First-principles data

LiH (Fm-3m, cubic) was studied in PBEsol, where its density ρ equals 0.837 g/cm³, its average nearest-neighbor distance equals 1.990 Å, its lattice parameter a equals 3.980 Å and its average distance from the Li site to its 6 nearest neighbors equals 1.990 Å. Experiment gives it a density of 0.77 g/cm³ (rock salt, X-ray density) and a = 4.08 Å (NaCl type, 298 K).
Within r²SCAN, BaCu2S2 (P21/c) is found to have a density ρ of 4.89 g/cm³ and an energy of cohesion of 4.21 eV/atom.
Mg2Zn3Ga (Fmmm, orthorhombic) was studied in r²SCAN, where its density ρ equals 5.13 g/cm³.
AgPtF5 (C2/c, monoclinic) was studied in r²SCAN, where its density ρ equals 6.25 g/cm³.
SrBi2O4 (C2/m, monoclinic) was studied in r²SCAN+rVV10, where its density ρ equals 7.61 g/cm³, its energy relative to the most stable decomposition products equals -24 meV per atom and its energy of cohesion equals 4.54 eV/atom. In the lab, it shows a density of 7.392 g/cm³ (from XRD lattice parameters).
Within r²SCAN, MnFe6Ge6 (P6/mmm, hexagonal) is found to have a density ρ of 7.76 g/cm³, an energy relative to the most stable decomposition products of 37 meV per atom, an energy of cohesion of 4.23 eV/atom and a density of states at the Fermi energy of 0.40 per eV per atom.
CsCeSiSe4 (P212121, orthorhombic) was studied in r²SCAN+rVV10, where its density ρ equals 4.73 g/cm³, its energy relative to the most stable decomposition products equals -56 meV per atom and its energy of cohesion equals 4.45 eV/atom. In the lab, CsCeSiSe4 (orthorhombic) shows a density of 4.727 g/cm³ (single crystal, calculated from X-ray cell).
Within r²SCAN, Y5C (C2/m, monoclinic) is found to have a density ρ of 4.36 g/cm³, an energy relative to the most stable decomposition products of 30 meV per atom, an energy of cohesion of 4.88 eV/atom and a density of states at the Fermi energy of 0.68 per eV per atom.
Within r²SCAN, Nb4SeS3 (P-6m2, hexagonal) is found to have a density ρ of 7.02 g/cm³, an energy relative to the most stable decomposition products of 129 meV per atom, an energy of cohesion of 5.61 eV/atom and a density of states at the Fermi energy of 0.69 per eV per atom.
TaPt12Sn3 (R-3m) was studied in r²SCAN, where its density ρ equals 18.48 g/cm³, its energy relative to the most stable decomposition products equals 25 meV per atom, its energy of cohesion equals 5.83 eV/atom and its density of states at the Fermi energy equals 0.23 per eV per atom.
amorphous SbTeSeS (atomic ratio Sb:Te:Se:S = 18:19:27:36) was studied in r²SCAN+rVV10, where its density ρ equals 4.385 g/cm³ and its average bond distance equals 2.510 Å.
Within a learned potential, amorphous GeSeS (atomic ratio Ge:Se:S = 18:24.6:57.4) is found to have a density ρ of 2.787 g/cm³, a number density of atoms of 32.967 atoms/nm³ and an average coordination number of 2.364.